r2SCAN+U gives rhombohedral NiTi₄(PO₄)₆ (R3̄, no. 148) an effective valence band density of states (300 K) of 1e+20 cm^-3, a VB1–VB2 splitting in the spin channel of the VBM of 0.14 eV and an energy separation between the spin-up and spin-down valence-band maxima of 0.01 eV.
r2SCAN+U predicts that SrAgCrF6 (P21/c) has an effective valence band density of states (300 K) of 4.3e+20 cm^-3, a VB1–VB2 splitting in the spin channel of the VBM of 0.00 eV and an energy separation between the spin-up and spin-down valence-band maxima of 0.21 eV.
DFT (r2SCAN) gives orthorhombic KCuPuS₃ (Cmcm, no. 63) an effective valence band density of states (300 K) of 9.6e+19 cm^-3, a VB1–VB2 splitting in the spin channel of the VBM of 0.20 eV and an energy separation between the spin-up and spin-down valence-band maxima of 0.44 eV.
r2SCAN+U predicts that triclinic Na₂CeNpBr₈ (P1̄, no. 2) has an effective valence band density of states (300 K) of 5.5e+20 cm^-3, a VB1–VB2 splitting in the spin channel of the VBM of 0.09 eV and an energy separation between the spin-up and spin-down valence-band maxima of 1.77 eV.
r2SCAN+U gives tetragonal UGeMoO₆ (P4₂nm, no. 102) an effective valence band density of states (300 K) of 9.6e+20 cm^-3, a VB1–VB2 splitting in the spin channel of the VBM of 0.00 eV and an energy separation between the spin-up and spin-down valence-band maxima of 1.27 eV.
DFT (r2SCAN) predicts that Li6CuO4 (P42/nmc) has an effective valence band density of states (300 K) of 1.2e+21 cm^-3, a VB1–VB2 splitting in the spin channel of the VBM of 0.00 eV and an energy separation between the spin-up and spin-down valence-band maxima of 0.36 eV.
r2SCAN+U gives monoclinic ScVSbO₆ (C2/c, no. 15) an effective valence band density of states (300 K) of 4e+20 cm^-3, a VB1–VB2 splitting in the spin channel of the VBM of 0.02 eV and an energy separation between the spin-up and spin-down valence-band maxima of 1.08 eV.
r2SCAN+rVV10 predicts that monoclinic K₂SrNpS₄ (P2/m, no. 10) has an effective valence band density of states (300 K) of 1e+20 cm^-3, a VB1–VB2 splitting in the spin channel of the VBM of 0.15 eV and an energy separation between the spin-up and spin-down valence-band maxima of 0.62 eV.
DFT (r2SCAN) gives orthorhombic NaBa₃Eu₃Si₆O₂₀ (Ama2, no. 40) an effective valence band density of states (300 K) of 4.8e+20 cm^-3, a VB1–VB2 splitting in the spin channel of the VBM of 0.00 eV and an energy separation between the spin-up and spin-down valence-band maxima of 0.66 eV.
r2SCAN+U gives monoclinic AgV₂(PO₄)(P₂O₇) (C2/c, no. 15) an effective valence band density of states (300 K) of 1.5e+20 cm^-3, a VB1–VB2 splitting in the spin channel of the VBM of 0.04 eV and an energy separation between the spin-up and spin-down valence-band maxima of 1.03 eV.
r2SCAN+rVV10 gives monoclinic CdPaBr₆ (C2/m, no. 12) an effective valence band density of states (300 K) of 2.8e+21 cm^-3, a VB1–VB2 splitting in the spin channel of the VBM of 2.04 eV and an energy separation between the spin-up and spin-down valence-band maxima of 2.07 eV.
r2SCAN+U predicts that orthorhombic YBiCr₂O₈ (F222, no. 22) has an effective valence band density of states (300 K) of 7.2e+19 cm^-3, a VB1–VB2 splitting in the spin channel of the VBM of 0.43 eV and an energy separation between the spin-up and spin-down valence-band maxima of 1.89 eV.
r2SCAN+U+rVV10 predicts that K4MnRu4(CO3)8·8H2O (P-1) has an effective valence band density of states (300 K) of 9.6e+20 cm^-3, a VB1–VB2 splitting in the spin channel of the VBM of 0.01 eV and an energy separation between the spin-up and spin-down valence-band maxima of 0.25 eV.
r2SCAN+rVV10 predicts that orthorhombic KEuBr₃ (Cmcm, no. 63) has an effective valence band density of states (300 K) of 2.8e+21 cm^-3 and a VB1–VB2 splitting in the spin channel of the VBM of 0.00 eV.
r2SCAN+rVV10 predicts that monoclinic CoC₆O₂N₆H₈ (C2/m, no. 12) has an effective valence band density of states (300 K) of 1.2e+20 cm^-3, a VB1–VB2 splitting in the spin channel of the VBM of 0.15 eV and an energy separation between the spin-up and spin-down valence-band maxima of 0.95 eV.
r2SCAN+U+rVV10 gives C12H18Mn3N4O18 (P-1) an effective valence band density of states (300 K) of 3.5e+20 cm^-3, a VB1–VB2 splitting in the spin channel of the VBM of 0.58 eV and an energy separation between the spin-up and spin-down valence-band maxima of 0.30 eV.
DFT (r2SCAN) gives triclinic YZr₅O₁₂ (P1, no. 1) an effective valence band density of states (300 K) of 1.3e+20 cm^-3, a VB1–VB2 splitting in the spin channel of the VBM of 0.11 eV and an energy separation between the spin-up and spin-down valence-band maxima of 0.07 eV.
r2SCAN+U gives CoFeO(BO₃) warwickite (Pnma, no. 62) an effective valence band density of states (300 K) of 3.8e+20 cm^-3, a VB1–VB2 splitting in the spin channel of the VBM of 0.00 eV and an energy separation between the spin-up and spin-down valence-band maxima of 0.07 eV.
r2SCAN+U gives monoclinic Rb₃UI₂Br₆ (C2/m, no. 12) an effective valence band density of states (300 K) of 3.4e+20 cm^-3, a VB1–VB2 splitting in the spin channel of the VBM of 0.01 eV and an energy separation between the spin-up and spin-down valence-band maxima of 0.01 eV.
r2SCAN+rVV10 gives monoclinic NiH₃IO₆·6H₂O (Pc, no. 7) an effective valence band density of states (300 K) of 1.4e+21 cm^-3, a VB1–VB2 splitting in the spin channel of the VBM of 0.00 eV and an energy separation between the spin-up and spin-down valence-band maxima of 0.30 eV.
r2SCAN+U predicts that monoclinic Ba₂CaCuNi₂F₁₄ (Cc, no. 9) has an effective valence band density of states (300 K) of 6.9e+20 cm^-3, a VB1–VB2 splitting in the spin channel of the VBM of 0.00 eV and an energy separation between the spin-up and spin-down valence-band maxima of 0.35 eV.
DFT (r2SCAN) gives cubic Rb₄CaPu₃O₁₂ (Im3̄m, no. 229) an effective valence band density of states (300 K) of 3.4e+19 cm^-3, a VB1–VB2 splitting in the spin channel of the VBM of 0.27 eV and an energy separation between the spin-up and spin-down valence-band maxima of 1.28 eV.
r2SCAN+rVV10 gives cubic Cs₂LiAmCl₆ (Fm3̄m, no. 225) an effective valence band density of states (300 K) of 6.8e+20 cm^-3, a VB1–VB2 splitting in the spin channel of the VBM of 0.00 eV and an energy separation between the spin-up and spin-down valence-band maxima of 1.52 eV.
r2SCAN+U predicts that orthorhombic CaFeAmO₄ (Cmc2₁, no. 36) has an effective valence band density of states (300 K) of 3.1e+20 cm^-3, a VB1–VB2 splitting in the spin channel of the VBM of 0.00 eV and an energy separation between the spin-up and spin-down valence-band maxima of 0.91 eV.